Computed values

[r2SCAN+rVV10] CaSb2P (P4mm): nearest neighbours (Sb–P) = 2.45 Å, nearest neighbours (Ca–P) = 2.90 Å, nearest neighbours (Sb–Sb) = 3.05 Å
[r2SCAN+U] CoTi4(PO4)6 (R-3): nearest neighbours (P–O) = 1.51 Å, nearest neighbours (Ti–O) = 1.86 Å, nearest neighbours (Co–O) = 2.16 Å
[r2SCAN meta-GGA] La2Ir4GeAs3 (P-4m2): nearest neighbours (Ir–As) = 2.45 Å, nearest neighbours (Ir–Ge) = 2.47 Å, nearest neighbours (La–As) = 3.26 Å
[r2SCAN meta-GGA] Ca2ZrIr4Ga3 (P-4m2): nearest neighbours (Ir–Ga) = 2.48 Å, nearest neighbours (Zr–Ir) = 2.62 Å, nearest neighbours (Ca–Ga) = 3.15 Å
[r2SCAN meta-GGA] Ce6Am4O19 (Cm): nearest neighbours (Ce–O) = 2.22 Å, nearest neighbours (Am–O) = 2.31 Å
[r2SCAN meta-GGA] YHfZr2N4 (R3m): nearest neighbours (Hf–N) = 2.26 Å, nearest neighbours (Zr–N) = 2.29 Å, nearest neighbours (Y–N) = 2.39 Å
[r2SCAN+rVV10] RbK2Hg2Br7 (I4/mmm): nearest neighbours (Hg–Br) = 2.68 Å, nearest neighbours (K–Br) = 3.21 Å, nearest neighbours (Rb–Br) = 3.81 Å
[r2SCAN meta-GGA] Na4InNp3S8 (R-3m): nearest neighbours (In–S) = 2.71 Å, nearest neighbours (Np–S) = 2.79 Å, nearest neighbours (Na–S) = 2.91 Å
[r2SCAN meta-GGA] praseodymium diarsenide (P2_1/c): nearest neighbours (As–As) = 2.47 Å, nearest neighbours (Pr–As) = 3.04 Å
[r2SCAN+rVV10] TlPbInBr6 (P-31c): nearest neighbours (In–Br) = 2.70 Å, nearest neighbours (Pb–Br) = 3.03 Å, nearest neighbours (Tl–Br) = 3.26 Å
[r2SCAN meta-GGA] Mg2AlSn (P2_1/m): nearest neighbours (Al–Sn) = 2.76 Å, nearest neighbours (Mg–Al) = 2.80 Å, nearest neighbours (Mg–Sn) = 2.87 Å
[r2SCAN meta-GGA] Sc4AgAl3 (P4/mmm): nearest neighbours (Sc–Al) = 2.92 Å, nearest neighbours (Sc–Ag) = 2.95 Å
[r2SCAN+rVV10] PN4H8At (P4/nbm): nearest neighbours (N–H) = 1.01 Å, nearest neighbours (P–N) = 1.62 Å, nearest neighbours (H–At) = 2.81 Å
[r2SCAN+rVV10] VO2F (Pbcm): nearest neighbours (V–O) = 1.57 Å, nearest neighbours (V–F) = 1.74 Å
[r2SCAN meta-GGA] YIr2In5 (Immm): nearest neighbours (Ir–In) = 2.70 Å, nearest neighbours (Y–Ir) = 3.11 Å
[r2SCAN+U] MgMnGeO4 (Pnma): nearest neighbours (Ge–O) = 1.73 Å, nearest neighbours (Mg–O) = 2.10 Å, nearest neighbours (Mn–O) = 2.14 Å